Crystal  Space group  Method  Result
ordered Ge0.5Sn0.25Si0.25O2  Imm2  rigid-ion Morse (force field)  unit cell volume (24 atoms) 234.5 Å³
strontium nickel tungstate  P4/mbm  CHGNet 0.3.0 (machine-learned potential)  unit cell volume (20 atoms) 256.8 Å³
Pb2SSe  P3m1  PET-OMat-S (machine-learned potential)  unit cell volume 141.0 Å³; number of formula units Z 1; volume per atom 35.25 Å³
Ag6 Ge1 Mo1 S8  Pm  PBEsol  unit cell volume 347.9 Å³; number of atoms in the cell 16; volume per atom 21.74 Å³
Zn2HgS2Te  I-4m2  r2SCAN  unit cell volume 294.7 Å³; number of atoms in the cell 12
Sc2NiSi3  Fmmm  r2SCAN  volume of the conventional unit cell (Z = 8) 778.6 Å³
AgBi2Te4 (silver bismuth telluride)  R-3m  r2SCAN+rVV10  conventional cell volume (hexagonal axes) 1434 Å³; number of formula units Z 6; volume per atom 34.15 Å³
HfZrN2  P3m1  PBEsol  cell volume (16 atoms) 185.1 Å³